Computed values

CsLiNb2O6 [P-3] by r2SCAN+rVV10 → total spin moment 0.00 μB per formula unit
Ce2Rh3Si5 [Ibam] by DFT-r2SCAN → net moment per formula unit 0.00 μB
GaFe5 [C2/m, No. 12] by DFT (LDA) → magnetic moment 11.24 μB/formula unit
CrNiLiO3 [C2/m, No. 12] by r2SCAN+U → net moment 0.00 μB/formula unit
Pt2RhV [Ama2, No. 40] by DFT-r2SCAN → net magnetic moment 0.2 μB per formula unit
CoCe2O4 [I4/mmm, No. 139] by DFT-PBE (remark: another spin order may be lower) → magnetic moment per formula unit 2.90 μB
Co7Cu5 [P3m1, No. 156] by DFT (LDA) (remark: another spin order may be lower) → net magnetic moment 10.53 μB/formula unit
TiLaMg6 [P4/mmm, No. 123] by TPSS (remark: not the ground state) → magnetic moment per formula unit 1.12 μB
AlScLa2O6 [R32, No. 155] by DFT-r2SCAN → net moment 0.00 μB/formula unit
MnLiNaI3Br [P1, No. 1] by vdW-DF-C09 (remark: another spin order may be lower) → total magnetic moment 5.00 μB per formula unit
Cr2AgNa2O8 [C2/m, No. 12] by r2SCAN+U → net magnetic moment 0.00 μB per formula unit
RbSbBr6 [F-43m, No. 216] by r2SCAN+rVV10 → total spin moment per formula unit 0.00 μB